First-principles data

[r²SCAN] ScRh5 (Cmmm): C44 = 141 GPa, C55 = 145 GPa, C66 = 134 GPa